crystal & space group & method & remark & result \\
\hline
SbTeCl & P3m1 & HSE & - & calculated band gap 1.53 eV \\
Y2In3Ge3 & Pmmm & r²SCAN & - & mean Bader basin volume (Y) 16.1 Å³; mean Bader basin volume (In) 24.1 Å³; mean Bader basin volume (Ge) 24.5 Å³ \\
InSiS3 & P-31m & r2SCAN+rVV10 and r2SCAN & - & strongest infrared line 515 cm-1; strongest infrared line's intensity 996 km/mol; total infrared intensity 1886 km/mol; highest polar longitudinal frequency 549 cm-1 \\
ZrVGe & P4/nmm & r²SCAN & - & bulk modulus 138 GPa \\
Ti4Ni4Ge7 & I4/mmm & r²SCAN & - & volume 14.0 Å³/atom \\
Cu$_3$CoPtNi & P4mm & DFT-LDA & doubtful: it includes the strain energy of another functional's geometry & energy of formation 0.12 eV/atom \\
SrNi$_2$Al$_9$ & P6/mmm & r²SCAN & - & phonon energy below which half of the resistivity at 77 K lies 13 meV \\
Mn$_3$Pd$_7$ & Cmmm & r²SCAN & the magnetic order is undecided & net moment 0.48 μB/atom \\